Simulation summary

1. GdNiIn2 [Cmcm]: DFT-r2SCAN magnetic polarization J 1.03 T, spin polarisation P(EF) -31 %
2. TmMoO4F [C2/m], Nb on Mo's site: DFT-HSE06 (remark: further charges may be stable; 4f levels left out) (0/-) charge transition level above the VBM 1.45 eV, (0/-) charge transition level below the CBM 3.77 eV
3. monoclinic C4H12N14O2 [P21/c]: r2SCAN+rVV10 a-axis hole effective mass 10 m_0
4. tetragonal K2UGeO6 [P42/m], holes: r2SCAN + SOC (PF/τ)_max (300 K) 5.7 ×10¹⁰ W/(m K² s), (PF/τ)_max (600 K) 9.0 ×10¹⁰ W/(m K² s), (PF/τ)_max (900 K) 8.9 ×10¹⁰ W/(m K² s)
5. trigonal KCaAsCl6 [P312]: r2SCAN+rVV10 shifted to the HSE06 gap ordinary-ray index of refraction at a wavelength of 589 nm 1.93, RI at 589 nm (along c) 1.91
6. monoclinic LaB3O6 (lanthanum metaborate) [C2/c], at T = 600 K: DFT-r2SCAN percentage ratio of third-order to harmonic forces under classical thermal sampling 17, 4ph percentage of the scattering rate of heat-carrying modes 21, Wigner coherence term as a percentage of total κL 21
7. trigonal RbTlOsF6 [P312]: r2SCAN shifted to the HSE06 gap theoretical onset–gap separation (E_onset − E_gap) 0.01 eV, threshold energy for direct absorption of 10 per micrometer 5.42 eV, direct contribution to the absorption coefficient at 589 nm 0.00 per μm, η_max of an ideal 0.5 μm thick solar cell (direct transitions only) 4.5 %
8. orthorhombic NaCrF6 [Pnma], (001) surface, outermost layer F, subsurface 2 F and Cr, from the bulk band edges: r2SCAN+U surface EA 8.34 eV
9. rhombohedral HgS (mercury(II) sulfide) [R3m]: DFT (LDA) formation energy from the elements -0.36 eV per atom [experiment: HgS (P3121): formation enthalpy -58.2 kJ/mol, or -0.302 eV/atom (298 K, red form)]
10. PbMnTeO6 [P312]: r2SCAN+U first-neighbor distance r(Mn–O) 1.91 Å, first-neighbor distance r(Te–O) 1.93 Å, first-neighbor distance r(Pb–O) 2.55 Å
11. monoclinic PdSeO4 (palladium(II) selenate) [C2/c], holes: r2SCAN + SOC (remark: The undoped crystal's own electrons and holes change the coefficient by 10 μV/K or more up to 10¹⁸ per cm³ at 900 K, and the second set's often at heavier doping and lower temperature too. Those values hang on the gap, and on giving electrons and holes the same relaxation time. r2SCAN usually makes a gap too narrow. HSE06 gives these bands a gap of 3.26 eV; The holes are so heavy that they may hop rather than move in bands, which the calculation assumes) (PF/τ)_max (300 K) 14 ×10¹⁰ W/(m K² s), (PF/τ)_max (600 K) 15 ×10¹⁰ W/(m K² s), (PF/τ)_max (900 K) 13 ×10¹⁰ W/(m K² s)
12. ScCrO4 [I41/amd]: DFT-r2SCAN formation energy from the elements -2.69 eV per atom